DFT results

CdTi5Nb6O26 (space group P2/m) by r²SCAN → volume 13.2 A^3/atom
TaCuPtPd (space group I-4m2) by SevenNet-0 (machine-learned potential) → volume 15.1 A^3/atom
Ta2MoZnGa (space group Cmmm) by r²SCAN+rVV10 → volume 15.7 A^3/atom
Ir2InB (space group #63), -0.5% uniaxial strain along [010] by PBEsol → volume 13.6 A^3/atom